Simulation summary

formula & symmetry & case & theory & remark & result \\
\hline
Sn$_x$Ca$_{1-x}$Te (x = 0.489) & Fm$\bar{3}$m & randomly substituted solid solution & r2SCAN+rVV10 & - & mean nearest-neighbour Sn–Te distance 3.18 Å; mean nearest-neighbour Ca–Te distance 3.18 Å \\
Ca2Ni2O5 & Pbam & - & PBEsol+DMFT at 600 K, paramagnetic & - & maximum DMFT instantaneous local moment √⟨m_z²⟩ 1.39 Bohr magnetons; largest persistent on-site moment along one axis in the paramagnetic DMFT solution 0.81 Bohr magnetons; calculated paramagnetic-phase band gap from dynamical mean-field theory 0.0 eV \\
Ag$_2$Mn$_3$Cl$_8$ & R$\bar{3}$m & - & hybrid DFT (HSE06) & - & highest Mn on-site moment magnitude within atom-centered spheres 4.51 Bohr magnetons \\
Ba2GaNbO6 & P4/mmm & - & DFT (LDA) & doubtful & average electron effective mass 0.41 mₑ \\
NbMo4Cr & P4/mmm & - & DFT (PBEsol) & - & C$_{33}$ 449.6 GPa; C$_{44}$ 82.46 GPa; Voigt-Reuss-Hill Poisson ratio ν$_{VRH}$ 0.322; polycrystalline longitudinal elastic wave velocity v$_l$ 6.394 km s⁻¹; transverse acoustic velocity v$_T$ in polycrystalline form 3.279 km s⁻¹; Debye temperature derived from elastic moduli 443.3 K \\
TiVO4 & Pmn21 & on the lattice of VWO4 & DFT (r2SCAN) & - & density of states N(E) averaged over approximately E$_F$ ± 0.4 eV 0.221 states/eV per atom; spin polarisation in the vicinity of the Fermi level 99.97 %; G$_H$ 58.30 GPa; VRH Young's modulus 143.9 GPa; highest spin magnetic moment among all atomic sites 0.935 Bohr magnetons; Voigt-Reuss-Hill Poisson ratio ν$_{VRH}$ 0.234 \\
Ag2CoScF7 & Imma & - & r2SCAN+U & - & net magnetic moment μ 0.00 μ_B/atom \\
Pb$_2$TbUS$_6$ & R3 & - & r2SCAN+rVV10 shifted to the HSE06 gap & - & n$_o$(589 nm) 3.01; n (E ∥ c, λ = 589 nm) 2.88 \\